Simulation summary

PtCu$_{2}$Ag (#119) was studied in OFR2 (remark: doubtful), where its average Fermi velocity equals 7.838 10⁵ m/s.

Within SCAN+rVV10, InZnAuHf (#216) (remark: doubtful) is found to have an average Fermi velocity of 5.206 10⁵ m/s.

MgSn (Pm-3m) was studied in HSE06 (remark: doubtful), where its average Fermi velocity equals 15.73 10⁵ m/s.

Within HSE06, Sn$_{2}$AsS (#166) (remark: doubtful) is found to have an average Fermi velocity of 7.459 10⁵ m/s.

NiRuSc$_{2}$ (#123) was studied in r2SCAN (remark: doubtful), where its average Fermi velocity equals 4.066 10⁵ m/s.

SnInRu$_{2}$ (#123) was studied in PBEsol (remark: doubtful), where its average Fermi velocity equals 4.725 10⁵ m/s.

Within MS-PBEl, AlPt$_{2}$Ca (#123) (remark: doubtful) is found to have an average Fermi velocity of 4.695 10⁵ m/s.

Within PBEsol, L10 AuCu (P4/mmm) (remark: doubtful) is found to have an average Fermi velocity of 9.556 10⁵ m/s.